A neutral Ge antisite on the Sc site (Ge_{Sc}) (next to 2 As, 1 Ge and 3 Te) in Sc6GeAs2Te3 (No. 2) (36-atom cell, μ_i = μ_i(pure element)) was studied in DFT-PBEsol, where its formation energy equals 2.66 eV.
Within r2SCAN+D3(BJ), a neutral F interstitial in Mg5VO6 (C2/m) (36-atom cell, from the pure elements) is found to have a formation energy of 0.13 eV.
A neutral Au monovacancy (V_{Au}) (10-fold site) in CaPd2Au10 (No. 2) (26-atom cell, μ_i = μ_i(pure element)) was studied in DFT-PBEsol, where its formation energy equals 0.81 eV.
Within PET-OMat-S (machine-learned potential), a neutral Cs monovacancy (V_{Cs}) in Cs2LuAgCl6 (No. 225) (40-atom cell, μ_i = μ_i(pure element)) is found to have a formation energy of 3.79 eV.
A neutral Sc-on-Zn antisite (6-fold site) in Sc2Au2Zn3 (C2/m) (28-atom cell, from the pure elements) was studied in hybrid DFT (HSE06) (remark: doubtful: it includes the strain energy of another functional's geometry), where its formation energy equals 0.10 eV.
A neutral H interstitial defect (H_{i}) in Hf2RuRh (No. 225) (32-atom cell, μ_i = μ_i(pure element)) was studied in DFT-PBEsol, where its formation energy equals 0.09 eV.
Within DFT (r2SCAN), a neutral Co monovacancy (V_{Co}) in L12 CoPt3 (in the cobalt-rich limit) is found to have a formation energy of 1.02 eV.
Within DFT-PBEsol, a neutral Rh-on-Ti antisite in TiRhCu2 (P4/mmm) (32-atom cell, from the pure elements) is found to have a formation energy of 1.07 eV.
Within OFR2, a neutral C interstitial defect (C_{i}) in NiHfP2 (No. 129) (32-atom cell, μ_i = μ_i(pure element)) (remark: doubtful: it includes the strain energy of another functional's geometry) is found to have a formation energy of 3.27 eV.
A neutral Cu interstitial defect (Cu_{i}) in BaCeN2 (No. 194) (32-atom cell, μ_i = μ_i(pure element)) was studied in PBEsol+D3(BJ) (remark: doubtful: it includes the strain energy of another functional's geometry), where its formation energy equals 2.32 eV.
Within r2SCAN+rVV10, a neutral As monovacancy (V_{As}) in GeAs4Te7 (No. 164) (2d site at (1/3, 2/3, 0.16), As-rich limit) is found to have a formation energy of 0.39 eV.
A neutral Sr antisite on the In site (Sr_{In}) in SrInBi2 (No. 123) (32-atom cell, μ_i = μ_i(pure element)) was studied in PET-OMat-S (machine-learned potential), where its formation energy equals -0.83 eV.
Within DFT (r2SCAN), a neutral Pd monovacancy (V_{Pd}) in Mn3Pd5 (No. 65) (2b site (0.5, 0, 0), under Pd-rich conditions) is found to have a formation energy of 1.61 eV.
Within DFT (r2SCAN), a neutral In vacancy (next to 3 As and 1 P) in In2Ga3P4As (Cm) (30-atom cell, from the pure elements) is found to have a formation energy of 2.83 eV.
Within r2SCAN+rVV10, a neutral S monovacancy (V_{S}) in InSbS (No. 12) (in the sulfur-rich limit) is found to have a formation energy of 2.55 eV.
A neutral Ir vacancy in YIr2Si2 (P4/nmm) (site 2a at 0.75 0.25 0, Ir-rich) was studied in DFT (r2SCAN), where its formation energy equals 2.58 eV.